- tavorite-type basic ferric sulfate: r2SCAN+U conventional cell volume 341.1 Å³, number of atoms in the cell 32, volume per atom 10.66 Å³
- quaternary Heusler MnRhCoSn (F-43m, No. 216): TPSS conventional cell volume 228.0 Å³, number of formula units Z 4, volume per atom 14.25 Å³
- Ti6Zn2C (Fm-3m): r2SCAN conventional cell volume 545.5 Å³, number of formula units Z 4, volume per atom 15.15 Å³
- manganese sulfide (MnS) (I-4m2, No. 119): PBE conventional cell volume 82.31 Å³, number of formula units Z 2, volume per atom 20.58 Å³
- LuCu (Pm-3m): r2SCAN+rVV10 conventional cell volume (Z = 1) 37.42 Å³
- PdTl<sub>2</sub>Po<sub>2</sub> (Pbam, No. 55): r2SCAN+rVV10 conventional cell volume (10 atoms) 302.8 Å³
- TiTaN<sub>2</sub> (P-6m2, No. 187): PET-MAD-S 1.6 (machine-learned potential) conventional cell volume (4 atoms) 40.13 Å³
- VPtAl (F-43m, No. 216): optB88-vdW conventional cell volume (12 atoms) 203.7 Å³
- SmTiNi (P4/nmm): r2SCAN conventional cell volume 118.1 Å³, number of formula units Z 2
- YScS3 (C2/m): HSE06+D3(BJ) conventional cell volume (Z = 4) 441.1 Å³
- Pd<sub>2</sub>CuSn (P4/mmm, No. 123): r2SCAN+rVV10 conventional cell volume 60.60 Å³, number of formula units Z 1
- MgB2N2 (R-3m): r2SCAN conventional cell volume (hexagonal axes) 108.3 Å³, number of atoms in the cell 15, volume per atom 7.220 Å³